Calculated properties

rhombohedral TlSiP in R3m, rhombohedral by OFR2 → conventional cell volume (hexagonal axes, Z = 6) 439.5 Å³
triclinic MgZnCdO3 in P1, triclinic by r2SCAN meta-GGA → volume of the conventional unit cell (Z = 2) 157.4 Å³
orthorhombic Y4ZnTe3 in Cmmm, orthorhombic by r2SCAN+rVV10 → unit cell volume 451.0 Å³, number of formula units Z 2
orthorhombic SnGeO4 in Pmn2_1, orthorhombic by DFT (PBEsol) → cell volume V (12 atoms) 129.5 Å³
hexagonal close-packed Ti by PET-MAD-S 1.6 (machine-learned potential) → volume of the conventional unit cell (2 atoms) 34.89 Å³
hexagonal TiSe in P6_3/mmc, hexagonal by DFT (PBEsol) → unit cell volume 65.93 Å³, number of formula units Z 2
monoclinic YBr3 in C2/m, monoclinic by SCAN+rVV10 → unit cell volume (Z = 4) 550.5 Å³, volume per atom 34.41 Å³
tetragonal Ti2PdZn in P4/mmm, tetragonal by DFT (PBEsol) → conventional cell volume 60.42 Å³, number of atoms in the cell 4
orthorhombic InTaS3I in Pca2_1, orthorhombic by r2SCAN+rVV10 → volume of the conventional unit cell 670.3 Å³, number of atoms in the cell 24
orthorhombic Ru3PtAl4 in Pmmm, orthorhombic by PET-OMat-S (machine-learned potential) → unit cell volume (Z = 1) 109.8 Å³
orthorhombic ZrCuSi in Pnma, orthorhombic by r2SCAN meta-GGA → conventional cell volume 185.2 Å³, number of formula units Z 4
tetragonal La2TaIr4Si3 in P-4m2, tetragonal by r2SCAN meta-GGA → unit cell volume 182.8 Å³, number of formula units Z 1